Computed values

Formula, Space group, Functional, Remark, Result, expt.
Pt2VGa, No. 123, r2SCAN with spin–orbit coupling, -, "orbital moments (spins along c, V) -0.004 μB; orbital moments (spins along a, V) 0.042 μB", -
amorphous Si91N9 at 2.351 g/cm³, -, r2SCAN+rVV10, a learned potential made the glass, harmonic heat capacity (500 K) 0.844 J/(g K); harmonic heat capacity (600 K) 0.868 J/(g K), -
Sc3CrAl3Ge2, P-62m, r2SCAN, -, states at the Fermi level per eV per atom of its element (Sc 3d) 0.40; states at the Fermi level per eV per atom of its element (Cr 3d) 0.49; states at the Fermi level per eV per atom of its element (Al 3p) 0.12; states at the Fermi level per eV per atom of its element (Ge 4s) 0.013; states at the Fermi level per eV per atom of its element (Ge 4p) 0.096, -
BaZnSi3O8, P-1, HSE06, -, electronic permittivity 2.54; refractive index 1.59; birefringence 0.027; reflectance below the gap 0.052; electronic polarisability 15.3 Å³ per formula unit, -
rhombohedral gallium fluoride, -, revPBE, -, lattice constant a 5.230 Å; lattice constant c 13.354 Å, "a = 5, c = 12.97 Å (VF3 type)"
Au5In3, No. 65, r2SCAN, -, states at the Fermi level 0.35 per eV per atom, -
rutile tin dioxide, -, r2SCAN+rVV10, -, calculated smallest direct gap 1.815 eV, band gap 3.5 eV (n-type electrode)
Mg2Tl, No. 189, PBEsol with spin–orbit coupling, -, electron phonon coupling lambda 0.53; three lowest branches share of lambda 35 %; superconducting temperature 0.70 K; superconducting temperature anisotropic 0.73 K; superconducting temperature by McMillan's formula 0.88 K; superconducting temperature by Allen and Dynes formula 0.91 K, -